First-principles data

Compound	Symmetry	Functional	Unit-cell volume (hexagonal axes, 15 atoms) [Å³]
KSr4	R-3m	DFT (PBEsol)	818.5